Calculated properties

LDA run on Ba2STe [R3m, rhombohedral] finished: cell volume (hexagonal axes) = 567.3 Å³, number of atoms in the cell = 12
PBE run on Bi2InGaO6 [P-6m2, hexagonal] finished: unit cell volume = 151.2 Å³, number of formula units Z = 1
SCAN+rVV10 run on ScIn3O6 [P-6m2, hexagonal] finished: unit-cell volume (Z = 1) = 130.6 Å³
r²SCAN run on CaSi4O9 [C2/m, monoclinic] finished: cell volume (Z = 4) = 728.6 Å³
r²SCAN run on Sr2MgTeO6 [R-3m] finished: volume of the conventional unit cell (hexagonal axes) = 778.8 Å³, number of formula units Z = 6
PET-OMAD-S (machine-learned potential) run on Cu2HgBrCl2I [P1, triclinic] finished: unit-cell volume = 185.1 Å³, number of formula units Z = 1
r2SCAN+U run on TlPuCl6 [R-3] finished: unit cell volume (hexagonal axes) = 778.1 Å³, number of atoms in the cell = 24
vdW-DF-cx run on CuAlNBr [R3m] finished: unit cell volume (hexagonal axes, Z = 3) = 199.7 Å³
MACE-MPA-0 (machine-learned potential) run on Sr2HfSnO6 [I4/m, tetragonal] finished: volume of the conventional unit cell (20 atoms) = 275.4 Å³
HSE06 run on CsRb3Br4F4 [Amm2, orthorhombic] finished: conventional cell volume (24 atoms) = 690.7 Å³, volume per atom = 28.78 Å³
r²SCAN run on NbMo3ReSn [Cmcm, orthorhombic] finished: cell volume V = 419.8 Å³, number of atoms in the cell = 24, volume per atom = 17.49 Å³
r2SCAN+rVV10 run on Ba3AgUS6 [R-3c, rhombohedral] finished: conventional cell volume (hexagonal axes, 66 atoms) = 1793 Å³
PBE run on CuCo4Ni3 [P-4m2, tetragonal] finished: cell volume (Z = 1) = 88.17 Å³
r²SCAN run on V2CoGa [Ama2, orthorhombic] finished: unit-cell volume = 199.3 Å³, number of formula units Z = 4, volume per atom = 12.45 Å³
PBE run on SrCo6B4 [P6/mmm, hexagonal] finished: unit cell volume (11 atoms) = 128.5 Å³, volume per atom = 11.68 Å³
r²SCAN run on TiW [P2_1/m, monoclinic] finished: unit cell volume (Z = 6) = 193.9 Å³, volume per atom = 16.16 Å³
LDA run on CsPbBr3 [Cmcm, orthorhombic] finished: volume of the conventional unit cell (Z = 4) = 693.5 Å³
PBEsol run on rock-salt SrO [Fm-3m] finished: unit cell volume (8 atoms) = 134.9 Å³
PBE run on Ti3Nb4Sn [Im-3m] finished: unit cell volume (16 atoms) = 289.1 Å³
PBE run on RuGeO4 [Cmmm] finished: conventional cell volume (Z = 2) = 124.3 Å³
r²SCAN run on NaCaDyZn3O6 [P2_12_12_1, orthorhombic] finished: unit cell volume (Z = 4) = 561.1 Å³, volume per atom = 11.69 Å³
r²SCAN run on Na2Au2PuSe4 [C2/m, monoclinic] finished: volume of the unit cell (Z = 2) = 430.6 Å³, volume per atom = 23.92 Å³
r²SCAN run on Y3Hg2Ga [P4/mmm, tetragonal] finished: unit cell volume (6 atoms) = 147.3 Å³
PBEsol run on BaSr2Ga4O9 [R32, rhombohedral] finished: unit-cell volume (hexagonal axes) = 585.1 Å³, number of atoms in the cell = 48
PBEsol run on K2MgPbI6 [Fm-3m, cubic] finished: unit cell volume (Z = 4) = 1718 Å³
PBEsol run on TaVN2 [P-6, hexagonal] finished: volume of the conventional unit cell = 121.5 Å³, number of atoms in the cell = 12, volume per atom = 10.12 Å³
PBEsol run on Ti2Mo2CN [I-4m2, tetragonal] finished: unit cell volume = 148.4 Å³, number of formula units Z = 2
PBE run on NaIn [C2/m, monoclinic] finished: cell volume (16 atoms) = 443.2 Å³, volume per atom = 27.70 Å³
N12 run on Sr2Pt4AgSb3 [P-4m2, tetragonal] finished: unit cell volume (Z = 1) = 221.8 Å³, volume per atom = 22.18 Å³
r²SCAN run on InCu [P4/nmm] finished: cell volume (Z = 2) = 71.61 Å³, volume per atom = 17.90 Å³
PET-OMat-S+D3(BJ) (machine-learned potential) run on HfZrS4 [P-3m1, trigonal] finished: unit cell volume = 519.7 Å³, number of formula units Z = 4, volume per atom = 21.65 Å³
r²SCAN run on CsBa2La4Al3Ti2Ta2O22 [P2_1/c, monoclinic] finished: cell volume (Z = 2) = 940.3 Å³, volume per atom = 13.06 Å³